SOGGA run on Ti4Ru (I4/m) finished: unit cell volume (10 atoms) = 154.4 Å³